## Y2Pt3NiAl2 (space group P3m1, trigonal)
DFT-PBEsol results
N(E) within ~0.2 eV of E_F: 0.553 states/eV per atom
Voigt–Reuss–Hill shear modulus: 50.48 GPa
Young's modulus (Voigt–Reuss–Hill average): 133.9 GPa
elastic stiffness constant C11: 210.3 GPa
elastic stiffness constant C12: 116.9 GPa
elastic stiffness constant C13: 86.59 GPa